First-principles data

| formula | symmetry | theory | remark | result |
|---|---|---|---|---|
| bismuth molybdenum oxide BiMoO₄ | C2/c | r²SCAN+rVV10 | - | M_tot 0.89 μB per formula unit |
| silver manganese fluoride Ag₂MnF₈ | C2/m | r²SCAN+U | - | magnetic moment 0.00 μB per formula unit |
| Fe2Co4ZnAs | P4/mmm | DFT (r2SCAN) | - | total spin moment per formula unit 11.05 μB |
| intermetallic Zr₄Ni₂In₅ | P2/m | DFT (r2SCAN) | - | magnetic moment 0.00 μB per formula unit |
| lanthanum ruthenium germanide LaRu₂Ge₂ | I4/mmm | DFT (r2SCAN) | - | net magnetic moment 0.00 μB per formula unit |
| Ca6ZrO8 | Fm-3m | r²SCAN+rVV10 | - | total spin moment 0.00 μB per formula unit |
| dichromium phosphide | Fm-3m | DFT (PBEsol) | another spin order may be lower | magnetic moment 3.39 μB/formula unit |
| scandium nickel tin telluride Sc₂Ni₂SnTe | P-4m2 | hybrid DFT (HSE06) | - | magnetic moment 0.00 μB/formula unit |
| KCdCl3 | Pnma | r²SCAN+rVV10 | - | total magnetic moment 0.00 μB/formula unit |
| NaZnBi | P63mc | DFT (r2SCAN) | - | net magnetic moment 0.00 μB per formula unit |
| CrB-type calcium monosilicide | - | DFT (r2SCAN) | - | total spin moment per formula unit 0.00 μB |
| alpha-molybdenum disilicide | I4/mmm | DFT (PBE) | - | total magnetic moment 0.00 μB/formula unit |
| manganese iron telluride MnFeTe₂ | P-3m1 | DFT-LDA | another spin order may be lower | magnetic moment 4.79 μB per formula unit |
| Ge₃Ru₆Si₃Ti | P3m1 | DFT (PBE) | another spin order may be lower | magnetic moment 1.15 μB per formula unit |
| magnesium cadmium sulfide MgCd₃S₄ | P-43m | DFT (r2SCAN) | - | magnetic moment 0.00 μB/formula unit |
| intermetallic MgMnRu₄Ga₂ | Immm | DFT (PBEsol) | another spin order may be lower | net magnetisation per formula unit 2.04 μB |
| actinium magnesium antimonide AcMg₃Sb₃ | R-3 | r²SCAN+rVV10 | - | net magnetic moment 0.00 μB/formula unit |
| intermetallic RhIn₂ | Fddd | DFT (PBEsol) | - | magnetic moment 0.00 μB per formula unit |
| rubidium gallium aluminum telluride RbGaAl₂Te₅ | Cm | r²SCAN+rVV10 | - | magnetic moment 0.00 μB per formula unit |
| Ca₂S₄SeZn₃ | I-4m2 | hybrid DFT (HSE06) | - | magnetic moment per formula unit 0.00 μB |
| vanadium ruthenium carbide VRu₃C | Pm-3m | DFT (r2SCAN) | - | total magnetic moment 0.82 μB/formula unit |
| aluminum tungsten oxide Al₂WO₆ | Pbcn | r²SCAN+U | - | total spin moment 0.00 μB/formula unit |
| sodium manganese silicide NaMn₂Si₂ | I4/mmm | DFT (r2SCAN) | - | total magnetic moment 0.00 μB/formula unit |
| lead metastannate | P-31c | DFT (r2SCAN) | - | magnetic moment 0.00 μB per formula unit |
| bismuth indium iridium oxide Bi₈InIr₇O₃₂ | P1 | r²SCANh | the magnetic order is undecided | total spin moment 0.25 μB per formula unit |
| RbNbO3 | P-1 | DFT (r2SCAN) | - | total magnetic moment per formula unit 0.00 μB |
| full-Heusler Co₂GeMn | - | DFT-LDA | - | magnetic moment per formula unit 4.99 μB |
| manganese arsenide Mn₃As | Cmcm | MS-PBEl | not the ground state | magnetic moment 10.98 μB per formula unit |
| Na12BaSr4 | P-6m2 | DFT (r2SCAN) | - | net magnetic moment 0.00 μB/formula unit |
| YCoGa | P-62m | DFT (r2SCAN) | - | magnetic moment per formula unit 0.00 μB |
| calcium lanthanum magnesium hydride CaLaMgH₇ | I4mm | DFT (r2SCAN) | - | total spin moment 0.00 μB per formula unit |
| BaFORb | P4/mmm | r²SCAN+rVV10 | - | net magnetic moment 0.00 μB/formula unit |